According to r2SCAN+rVV10, BaCaInN (Cmcm) has a CIE 1976 lightness of 69, a CIELAB red-green coordinate a* of -7, a color parameter b* of 3 and a CIELAB chroma C* of 7. At the r²SCAN level, Ti3Cu3Ga2 (Pmmm) shows an E_f of -0.25 eV atom⁻¹. At the HSE06 level, In2Ga2BAs5 (Cm, No. 8) (+2% uniaxial strain along [100]) shows a volume per atom of 23.0 Å3/atom. According to r2SCAN+rVV10, cubic potassium hexachlorotellurate has a shortest Te–Cl distance of 2.54 Å and a shortest K–Cl distance of 3.55 Å.